First-principles data

Formula	Symmetry	Functional	Result
AgSbS	Pnma, orthorhombic	r²SCAN+rVV10	unit-cell volume (12 atoms) 319.1 Å³
ZrV2C	P6_3/mmc, hexagonal	r²SCAN+SOC	unit-cell volume (Z = 2) 110.1 Å³
enargite-type Cu3PS4	-	DFT (r2SCAN)	unit-cell volume (Z = 2) 274.2 Å³
KSmPdO3	C2/m, monoclinic	DFT (r2SCAN)	unit-cell volume (24 atoms) 366.7 Å³; volume per atom 15.28 Å³
CsNpSn2Br8	P-1	r²SCAN+rVV10	unit-cell volume 443.8 Å³; number of atoms in the cell 12; volume per atom 36.98 Å³
Ta3Ru2Hg2	I4/mmm, tetragonal	DFT (r2SCAN)	unit-cell volume 245.0 Å³; number of atoms in the cell 14
NbAl	P4/mmm, tetragonal	DFT-PBEsol	unit-cell volume (Z = 1) 32.84 Å³
MgScWO4	Imma, orthorhombic	DFT (r2SCAN)	unit-cell volume 318.1 Å³; number of formula units Z 4; volume per atom 11.36 Å³